Calculated properties

Calculations on cesium metazirconate (#63) with HSE06 yield a calculated bandgap of 5.4 eV.
Calculations on 3R-silver indium oxide with LDA yield a calculated bandgap of 0.2 eV. Experiment gives it a band gap of 2.0 eV.
With DD-r²SCANH with spin-orbit coupling, we obtain for magnesium dimolybdate (#14) a calculated bandgap of 6.9 eV.
Calculations on Hf3ZrO8 (R-3m) (at 10 GPa) with PBEsol yield a calculated bandgap of 3.6 eV.
With r2SCAN, we obtain for the CaScSe2(110) surface (#123) (5.6 Å film) a calculated bandgap of 0.0 eV.
Calculations on Y2Pt6B (R-3m) with r2SCAN yield a calculated bandgap of 0.0 eV.
Calculations on LuAgP2 (#129) (on the lattice of LuCuP2) with HSE06 yield a calculated bandgap of 0.0 eV.
With HSE06, we obtain for CuIn3Sb2Te2 (P-4m2) a calculated bandgap of 0.5 eV.
With HSE06, we obtain for Mg2Rh4ZnSi (#123) a calculated bandgap of 0.0 eV.
Calculations on SrCa3Te2S2 (Cmmm) with PBEsol yield a calculated bandgap of 1.7 eV.
With HSE06, we obtain for K3Cd2RhO6 (#12) a calculated bandgap of 0.9 eV.
With HSE06, we obtain for LaCoNiAs2 (#119) a calculated bandgap of 0.0 eV.
Calculations on SrZrSi2O7 (#14) with r2SCAN yield a calculated bandgap of 5.5 eV.
With r2SCAN, we obtain for MnGa3 (Pnma) a calculated bandgap of 0.0 eV.
With HSE06, we obtain for SrAl2B28 (#1) a calculated bandgap of 1.4 eV.
Calculations on Li2LaBiTe4 (#10) with HSE06 yield a calculated bandgap of 1.6 eV.